First-principles data

According to r2SCAN+U, Mg2FeO2(BO3) [Pbam] has a net moment per formula unit of 0.00 μB.
According to r2SCAN+rVV10, EuCa₃Sb₂O [#107] has a net moment per formula unit of 7.0 μB.
According to r2SCAN+U, VCuAgO₄ [#62] has a net moment per formula unit of 0.00 μB.
According to r2SCAN, Ba2ZnUO6 [Fm-3m] has a net moment per formula unit of 0.00 μB.
According to PBEsol, Ga₅IrFe₄ [#123] (remark: another spin order may be lower) has a net moment per formula unit of 2.38 μB.
At the PBEsol level, V₂GeO₆ [#12] (remark: other calculations of this phase find no net moment) shows a net moment per formula unit of 2.00 μB.
At the r2SCAN level, Zn₂IrOs₃Ta₂ [#224] shows a net moment per formula unit of 0.00 μB.
According to r2SCAN, Al₃Co₄Fe [#123] (remark: the magnetic order is undecided) has a net moment per formula unit of 5.4 μB.
At the r2SCAN level, Co₉U₅B₄ [#191] (remark: the magnetic order is undecided) shows a net moment per formula unit of 0.00 μB.
According to HSE06, AgMoCl₆ [#148] has a net moment per formula unit of 1.00 μB.
According to r2SCAN, Sn₂Cu₂Ir₃Hf₃Sc₂Sb₃ [#160] has a net moment per formula unit of 0.00 μB.
According to r2SCAN, TlTaO3 [Fd-3m] has a net moment per formula unit of 0.00 μB.
According to r2SCAN+rVV10, ZrH₂Si₂O₅ [#5] has a net moment per formula unit of 0.00 μB.
At the r2SCAN+rVV10 level, ThCe₂Rb₃S₆ [#12] shows a net moment per formula unit of 0.00 μB.
According to r2SCAN+rVV10, HgMgBa₂O₄ [#123] has a net moment per formula unit of 0.00 μB.
At the r2SCAN+U level, FeMnF₅ [#67] shows a net moment per formula unit of 0.00 μB.
At the r2SCAN+rVV10 level, SnNi₂Se₂ [#139] shows a net moment per formula unit of 1.08 μB.
According to r2SCAN+rVV10, Ag₃NSeO₃ [#161] has a net moment per formula unit of 0.00 μB.
At the TM level, CrTi2SiC4 [P3m1] (remark: another spin order may be lower) shows a net moment per formula unit of 2.00 μB.
At the r2SCAN level, skutterudite cobalt triarsenide shows a net moment per formula unit of 0.00 μB.
According to PBE, FeCo [#65] has a net moment per formula unit of 4.34 μB.
According to r2SCAN, ThFeC [P42/mmc] has a net moment per formula unit of 0.00 μB.
According to rVV10, AlGa₂Mn₅ [#139] (remark: not the ground state) has a net moment per formula unit of 9.55 μB.
At the r2SCAN level, Sn₂Ba₃ [#96] shows a net moment per formula unit of 0.00 μB.
At the r2SCAN level, KLi2Sb [Fm-3m] shows a net moment per formula unit of 0.00 μB.
At the r2SCAN level, Ni₂CoPtB₂ [#42] (remark: another spin order may be lower) shows a net moment per formula unit of 1.39 μB.
At the PBE level, Fe₂Pr₅B₆ [#166] (remark: 4f moments left out) shows a net moment per formula unit of 0.64 μB.
At the r2SCAN level, ZnHfAsN [#59] shows a net moment per formula unit of 0.00 μB.
According to r2SCAN+rVV10, BiBaKTe [#11] has a net moment per formula unit of 0.00 μB.
At the r2SCAN+rVV10 level, SrPbF6 [R-3] shows a net moment per formula unit of 0.00 μB.
According to HSE06, Ga₄Ge₃O₁₂ [#10] has a net moment per formula unit of 0.00 μB.
At the r2SCAN+rVV10 level, IrTeBr [#160] shows a net moment per formula unit of 0.00 μB.